1. cubic Y₄C₃ (I4̄3d, #220), (310) surface: r²SCAN (remark: may be polar) surface energy γ 1.43 J/m²
2. trigonal HfV₃Ga₂N₂ (P3m1, #156): r²SCAN ωp 2.69 eV, root-mean-square Fermi velocity 2.51 ×10⁵ m/s, electrical resistivity times electron MFP 18.7 ×10⁻¹⁶ Ω m², smallest principal plasma frequency 1.30 eV, ωp,max 3.16 eV, ρλ product along the best axis 14.0 ×10⁻¹⁶ Ω m²
3. rhombohedral Pd₅Ge (R32, #155): HSE calculated bandgap 0.00 eV
4. Ca3Mg6Si5 (P63/m), (11-20) surface: r²SCAN surface ionisation energy 2.59 eV
5. Sr2Ag4Zn3Ga (P-4m2): r²SCAN ⟨V_Bader⟩(Sr) 19.9 Å³, ⟨V_Bader⟩(Ag) 25.1 Å³, ⟨V_Bader⟩(Zn) 18.8 Å³, ⟨V_Bader⟩(Ga) 20.9 Å³
6. cubic Ca₆ZrSe₈ (Fm3̄m, #225), element: Se: r²SCAN, with a core hole average Se 3d5/2 binding energy (core-hole method) 52.70 eV, range of Se 3d5/2 core-level binding energies across sites 0.10 eV
7. tetragonal Fr₂RbZrOF₅ (I4mm, #107): r²SCAN+SOC energy separation of the spin-split valence bands 4 meV, valence-band spin-splitting constant 0.07 eV Å, conduction-band spin splitting Δc 0.00 meV
8. tetragonal MoRu₂Ni (P4/mmm, #123), Mo_Ni (q = 0) center, 32 atoms per supercell: r²SCAN electronic DOS in a window of about ±0.4 eV centered on the Fermi energy 0.767 states/eV per atom